Sn3ZnO4 (space group P4mm) by rev-vdW-DF2 → cell volume V 141.5 Å³, number of formula units Z 1
CdZnBe2Te4 (space group Pc) by r2SCAN → cell volume V 428.9 Å³, number of atoms in the cell 16
TiHgAg2O4 (space group P-3m1) by PBEsol → cell volume V 109.8 Å³, number of atoms in the cell 8
zinc silicon nitride (space group R3m) by r2SCAN+D3(BJ) → cell volume V (hexagonal axes, Z = 3) 124.4 Å³
lead zirconate (space group Ima2) by PBEsol → cell volume V (Z = 12) 846.0 Å³
PbAgKF6 (space group P312) by PBEsol → cell volume V (Z = 1) 171.5 Å³
Tl3RbIBr3 (space group Pm-3m) by r2SCAN+rVV10 → cell volume V 308.6 Å³, number of formula units Z 1
Mo5GeB2 (space group I4/mcm) by r2SCAN+rVV10 → cell volume V (32 atoms) 408.6 Å³
La8Ge5Se (space group I-4) by r2SCAN → cell volume V (28 atoms) 817.6 Å³
hafnium germanate (space group R-3m) by PBEsol → cell volume V (hexagonal axes) 178.1 Å³, number of atoms in the cell 18, volume per atom 9.895 Å³
Pb4S2SeTe (space group C2/m) by PBEsol → cell volume V 450.5 Å³, number of atoms in the cell 16
ZrCl2 (space group P-1) by r2SCAN+rVV10 → cell volume V 425.5 Å³, number of formula units Z 6, volume per atom 23.64 Å³
SnGe2Si3N8 (space group Pm) by r2SCAN → cell volume V 167.6 Å³, number of formula units Z 1
SnCdCu2TeS3 (space group Cm) by PBEsol → cell volume V (16 atoms) 363.4 Å³
Cd4Se3S (space group Cm) by PBE → cell volume V 461.8 Å³, number of atoms in the cell 16, volume per atom 28.86 Å³
MgGeAs2 (space group Pna21) by r2SCAN-L → cell volume V 395.7 Å³, number of formula units Z 4
vanadium(III) fluoride (space group R-3c) by r2SCAN+rVV10 → cell volume V (hexagonal axes) 286.6 Å³, number of formula units Z 6
Pt6PdFe3 (space group P21/m) by r2SCAN → cell volume V 289.6 Å³, number of formula units Z 2, volume per atom 14.48 Å³
MoFeN2 (space group P63/mmc) by r2SCAN → cell volume V 77.68 Å³, number of formula units Z 2
InTi2N MAX phase by r2SCAN → cell volume V (8 atoms) 114.5 Å³
Sr2OF2 (space group Cmmm) by r2SCAN → cell volume V (10 atoms) 169.6 Å³
AlGaNSb (space group P3m1) by PBE → cell volume V (8 atoms) 144.4 Å³, volume per atom 18.06 Å³
thorium nitride iodide (space group P4/nmm) by MACE-MPA-0+D3(BJ) (machine-learned potential) → cell volume V 153.6 Å³, number of atoms in the cell 6
ZnCd2Te2Se (space group Cmc21) by HSE06+D3 → cell volume V (24 atoms) 703.2 Å³, volume per atom 29.30 Å³